DFT results

Task: estimate the r²SCAN result for PtCd4 (Im-3m).
Answer: Pt 5d orbital occupancy per atom 9.4, occupied Pt 5d band center relative to the Fermi level -3.22 eV, Cd 4d orbital occupancy per atom 10 and occupied Cd 4d band center relative to the Fermi level -8.93 eV

Q: What does r2SCAN with HSE06 band edges give for S vacancy in monoclinic Cu2SiS3 (Cc) (site 4a at 0.37 0.42 0.12) (remark: further charges may be stable)?
A: The E_ZPL (hole capture, initial charge -1) is 1.77 eV, the E_rel (h⁺ capture at q = -1) is 0.27 eV, the mean energy of the phonons coupled to hole capture by a centre of charge -1 is 28 meV, the lower limit of the Huang-Rhys parameter for hole capture at q = -1 is 9.5, the classical hole capture barrier (q = -1) is 2.08 eV and the emission peak energy for radiative hole capture in charge state -1 is 1.50 eV.

Q: What does r2SCAN+rVV10 give for amorphous Ta52Sc26Hf17Si5 oxide (remark: a learned potential made the glass)?
A: The high-frequency dielectric constant ε∞ is 4.31 and the εs is 20.3.

Q: What does r²SCAN give for ScMgCuGa (F-43m)?
A: The Sc 3d orbital occupancy per atom is 2.1, the occupied Sc 3d band center relative to the Fermi level is -2.08 eV, the Cu 3d orbital occupancy per atom is 9.8, the occupied Cu 3d band center relative to the Fermi level is -3.25 eV, the Ga 4s orbital occupancy per atom is 1.4 and the occupied Ga 4s band center relative to the Fermi level is -6.79 eV.

Q: What does r²SCAN give for Nb4Pd4Pt3 (C2/m)?
A: The small-sphere absorption in water over the 400–700 nm range is 11 μm²/μm³ and the small-sphere absorption in water over the 700–1350 nm range is 4.0 μm²/μm³.

Task: estimate the HSE result for strontium aluminosilicate (P-3c1).
Answer: computed energy gap 6.57 eV

Q: What does r²SCAN give for KGeIO6 (P312)?
A: The distance to the convex hull is 6 meV/atom, the E_coh per atom is 3.71 eV atom⁻¹, the ρ_calc is 4.19 g/cm3 and the heat of formation with spin-orbit effects included is -1.145 eV atom⁻¹.

Task: estimate the GGA-PBEsol result for ordered Hf0.5Ti1.5Sn (P3m1).
Answer: formation energy from the elements -0.38 eV atom⁻¹

Task: estimate the r2SCAN+U result for Zr2MoO6 (P-1) (at T = 300 K).
Answer: percentage ratio of third-order to harmonic forces under classical thermal sampling 13, percentage contribution of four-phonon processes to the scattering of heat-carrying phonons 2 and tunnelling contribution as a percentage of thermal conductivity 2

Task: estimate the HSE result for NaLuPdO3 (C2/m).
Answer: computed energy gap 2.30 eV

Task: estimate the r²SCAN result for ZnInON (Pca21).
Answer: electron–LO-phonon coupling constant αe 0.279, binding energy of the electron polaron 19 meV, effective mass of the electron polaron 0.089 m0, αh 1.22 and polaron binding energy for holes 83 meV

Task: estimate the r2SCAN+rVV10 result for CaLa2YSb4 (P2/m).
Answer: bulk modulus K 54 GPa

Q: What does r²SCAN give for BaAu11Ge (C2/m)?
A: The Fermi-level DOS projected onto Ba 5d orbitals (per eV per Ba atom) is 0.34, the Fermi-level DOS projected onto Au 5d orbitals (per eV per Au atom) is 0.072, the Fermi-level DOS projected onto Ge 4s orbitals (per eV per Ge atom) is 0.10 and the Fermi-level DOS projected onto Ge 4p orbitals (per eV per Ge atom) is 0.40.

Q: What does r²SCAN give for LaNiRhIn (Pmma)?
A: The bare intraband plasma frequency ħω_p is 4.37 eV, the minimum unscreened plasma energy over polarizations is 4.02 eV, the lowest volume plasmon energy Ep is 11.90 eV, the LSPR quality factor −ε′/ε″ (λ = 633 nm) is 0.26, the solar absorptivity of the opaque material is 40 % and the VLT (10 nm film) is 31 %.

Task: estimate the r²SCAN result for La3Fe4Ga4 (I-43m).
Answer: plasma energy ħω_p 0.92 eV, Fermi velocity vF (rms) 1.29 ×10⁵ m/s and ρλ 82.0 ×10⁻¹⁶ Ω m²

Task: estimate the r2SCAN+U+rVV10 result for K3Na3CoBr8 (R-3m).
Answer: EFG tensor eigenvalue Vzz for K -1.52 ×10²¹ V/m², asymmetry parameter η of the K EFG tensor 0.41, K NQCC (absolute value) 2.22 MHz, highest nuclear quadrupole resonance frequency of potassium 1.14 MHz, EFG tensor eigenvalue Vzz for Na 0.35 ×10²¹ V/m² and asymmetry parameter η of the Na EFG tensor 0.41